First-principles data

Crystal, Space group, Functional, Result
PtPS, "P2₁3, #198", r²SCAN, states at the Fermi level per eV per atom of its element (Pt 5d) 0.39; states at the Fermi level per eV per atom of its element (P 3p) 0.17; states at the Fermi level per eV per atom of its element (S 3p) 0.20
Y12Co6Si, Im-3, r²SCAN, states at the Fermi level per eV per atom of its element (Y 4d) 0.49; states at the Fermi level per eV per atom of its element (Co 3d) 0.42; states at the Fermi level per eV per atom of its element (Si 3p) 0.10
La₃Ni₈Cu, "R3m, #160", r²SCAN, states at the Fermi level per eV per atom of its element (La 5d) 0.30; states at the Fermi level per eV per atom of its element (La 4f) 0.034; states at the Fermi level per eV per atom of its element (Ni 3d) 0.54; states at the Fermi level per eV per atom of its element (Cu 3d) 0.043
Zr₂Ni₄GaSb, "P3̄m1, #164", r²SCAN, states at the Fermi level per eV per atom of its element (Zr 4d) 0.70; states at the Fermi level per eV per atom of its element (Ni 3d) 0.52; states at the Fermi level per eV per atom of its element (Ga 4s) 0.018; states at the Fermi level per eV per atom of its element (Ga 4p) 0.22; states at the Fermi level per eV per atom of its element (Sb 5s) 0.017; states at the Fermi level per eV per atom of its element (Sb 5p) 0.36
Pr₂Ni₂Cd, "P4/mbm, #127", r²SCAN, states at the Fermi level per eV per atom of its element (Pr 5d) 0.81; states at the Fermi level per eV per atom of its element (Ni 3d) 0.40; states at the Fermi level per eV per atom of its element (Cd 4d) 0.008
Ba₂In₂Sb₃, "C2/m, #12", r2SCAN+rVV10, states at the Fermi level per eV per atom of its element (Ba 5d) 0.11; states at the Fermi level per eV per atom of its element (In 5s) 0.11; states at the Fermi level per eV per atom of its element (In 5p) 0.076; states at the Fermi level per eV per atom of its element (Sb 5s) 0.017; states at the Fermi level per eV per atom of its element (Sb 5p) 0.17
TiNiSi-type TbPdAl, -, r²SCAN, states at the Fermi level per eV per atom of its element (Tb 5d) 0.56; states at the Fermi level per eV per atom of its element (Pd 4d) 0.12; states at the Fermi level per eV per atom of its element (Al 3p) 0.42
orthorhombic Ti₃Sn, -, r²SCAN, states at the Fermi level per eV per atom of its element (Ti 3d) 0.67; states at the Fermi level per eV per atom of its element (Sn 5s) 0.004; states at the Fermi level per eV per atom of its element (Sn 5p) 0.078
CaPd₄In₃, "P4/mmm, #123", r²SCAN, states at the Fermi level per eV per atom of its element (Ca 3d) 0.25; states at the Fermi level per eV per atom of its element (Pd 4d) 0.22; states at the Fermi level per eV per atom of its element (In 5s) 0.086; states at the Fermi level per eV per atom of its element (In 5p) 0.42
Zr3SnN, Cmcm, r²SCAN, states at the Fermi level per eV per atom of its element (Zr 4d) 0.55; states at the Fermi level per eV per atom of its element (Sn 5s) 0.009; states at the Fermi level per eV per atom of its element (Sn 5p) 0.16; states at the Fermi level per eV per atom of its element (N 2p) 0.035
MgIr₄Al₃, "P4/mmm, #123", r²SCAN, states at the Fermi level per eV per atom of its element (Ir 5d) 0.15; states at the Fermi level per eV per atom of its element (Al 3p) 0.085
Ba₂PtAg₃, "Fmmm, #69", r²SCAN, states at the Fermi level per eV per atom of its element (Ba 5d) 0.45; states at the Fermi level per eV per atom of its element (Pt 5d) 0.22; states at the Fermi level per eV per atom of its element (Ag 4d) 0.036